Ca3Ga2O6 (#139), under uniaxial strain of +2% in the [100] direction, other dimensions fixed by GGA-PBEsol -> calculated band gap 1.49 eV
BaGa5 (#191) by HSE06 hybrid DFT -> calculated band gap 0.00 eV
Sr3ZrTi2O9 (#164) by HSE06 hybrid DFT -> calculated band gap 3.73 eV
Ag8Rh7AsS16 (Cm) by r2SCANh -> calculated band gap 0.50 eV
Cu2Pd3Te4 (#1) by r2SCAN+rVV10 -> calculated band gap 0.00 eV
K2Li2SiO4 (#2) by HSE06 hybrid DFT -> calculated band gap 5.90 eV
La3Ni4P4 (#71) by r2SCAN meta-GGA -> calculated band gap 0.00 eV
Co6PtGe4 (#156), +3% (0001) biaxial strain by HSE06 hybrid DFT -> calculated band gap 0.00 eV
alpha-NbO2 (I41/a), at 3 GPa by HSE06 hybrid DFT -> calculated band gap 1.48 eV; vs expt.: NbO2 (I41/a) at ambient pressure: band gap = 0.88 eV
LiInSnTe3Se (P1) by HSE06 hybrid DFT -> calculated band gap 1.86 eV
K4Au3I (#166) by HSE06 hybrid DFT -> calculated band gap 1.19 eV
MgSnO3 (R32) by evGW@r2SCAN -> calculated band gap 5.13 eV; vs expt.: MgSnO3 (phase not stated): optical gap = 3.38 eV (film, direct allowed, spray-deposited from 1:1 Mg:Sn solution, annealed at 500 C, Tauc plot)
GdMn3V4O12 (R-3) by HSE06 hybrid DFT -> calculated band gap 1.56 eV
PrRe2 (#194) by r2SCAN meta-GGA (remark: 4f levels left out) -> calculated band gap 0.00 eV
C8H26Al2N4 (P-1), at 3 GPa by evGW0@r2SCAN -> calculated band gap 6.37 eV
ScPb (#63) by HSE06 hybrid DFT -> calculated band gap 0.00 eV
beta′-NbRu by SCAN -> calculated band gap 0.00 eV
Li5PS4Cl2 (#38) by HSE06 hybrid DFT -> calculated band gap 3.85 eV
CaPd2P2 (#129) by HSE06 hybrid DFT -> calculated band gap 0.00 eV; vs expt.: CaPd2P2 (ThCr2Si2 type, I4/mmm): band gap = 0 eV (a metal, no gap)
YBiTe (#129) by HSE06 hybrid DFT -> calculated band gap 0.00 eV
ordered La3AsSe1.5S0.5 (#5), keeping the La6P2Se3S lattice by BLYP -> calculated band gap 0.00 eV
La6Mg4Pd13 (#229) by r2SCAN meta-GGA -> calculated band gap 0.00 eV
Sn0.375Zr0.625O2 (#60), disordered solid solution by HSE06 hybrid DFT -> calculated band gap 5.05 eV
Ho3Ni6Al2 (#229) by r2SCAN meta-GGA (remark: 4f levels left out) -> calculated band gap 0.00 eV
VGe (P213) by DFT-LDA -> calculated band gap 0.00 eV
niobium monosulfide (#187), under uniaxial strain of +0.75% in the [1-100] direction by r2SCAN+D3(BJ) -> calculated band gap 0.00 eV
Pd3RhO6 (#65) by HSE06 hybrid DFT -> calculated band gap 0.00 eV
Ni2BiSbAsP (P21) by GGA-PBEsol -> calculated band gap 0.00 eV
NiMnSnSe3 (#11) by HSE06 hybrid DFT -> calculated band gap 0.16 eV
Cs3Ga2AlTe6 (I4/mcm) by HSE06 hybrid DFT -> calculated band gap 1.97 eV
CuAgTlAlS4 (I-4) by r2SCAN+D3(BJ) -> calculated band gap 0.39 eV
LaCuZn2 (#160) by HSE12s -> calculated band gap 0.00 eV